- (10-11) zirconium dibromide surface (No. 148), 14.5 Å film: r²SCAN+D3(BJ) surface ionization potential 4.81 eV
- Lu4Zr3O12 (No. 2): HSE06 calculated direct band gap 5.96 eV, calculated band gap with SOC 5.83 eV, calculated SOC-corrected minimum direct gap 5.94 eV
- V4RhAu3 (I4/mmm): HSE06 calculated VBM–CBM gap 0.00 eV
- barium molybdate (001) on cubic cadmium sulfide (100): r²SCAN+rVV10 interface separation energy 0.76 J/m², smallest cross-interface atomic separation 2.41 Å, interfacial dipole shift -0.55 eV
- sapphire (aluminum oxide), pair made of Mg on the Al site and Ga on the Al site: r2SCAN (remark: some electrons of Ga_Al–Mg_Al(-3) may be the host's own; some electrons of Ga_Al(-2) may be the host's own) association energy for (Ga(Al)-Mg(Al))′′′ from Ga(Al)′′ + Mg(Al)′ (isolated defects minus complex) -0.73 eV
- LaZn3Al (No. 107): r2SCAN minimum zinc–aluminum bond distance d_min 2.52 Å, dNN(Zn–Zn) 2.54 Å, minimum lanthanum–aluminum bond distance d_min 3.32 Å
- ThPd5Cu2 (No. 139): r2SCAN 400–700 nm absorption cross section per volume of a sphere in water in the small-particle limit 14 μm²/μm³, 700–1350 nm absorption cross section per volume of a sphere in water in the small-particle limit 3.2 μm²/μm³
- cesium calcium phosphate (No. 11): HSE06 calculated VBM–CBM gap 6.66 eV
- Hf2Rh3Al (No. 164): r2SCAN volume 16.0 A^3/atom
- Ag4Zn2Al3 (C2/m): r2SCAN C44 19.7 GPa, C55 40.5 GPa, C66 34.3 GPa, C15 4.8 GPa, C25 -5.4 GPa, C35 2.9 GPa
- LaYMg14 (Amm2): r2SCAN EFG tensor eigenvalue Vzz for La 5.61 ×10²¹ V/m², electric field gradient asymmetry η at the lanthanum nucleus 0.38, absolute value of eQV_zz/h at the lanthanum nucleus 27.9 MHz, highest NQR transition frequency for La 5.89 MHz, EFG tensor eigenvalue Vzz for Y -2.77 ×10²¹ V/m², electric field gradient asymmetry η at the yttrium nucleus 0.19
- CuTi2O2(PO4)2 (No. 14): r2SCAN Curie-Weiss temperature θCW -2.3 K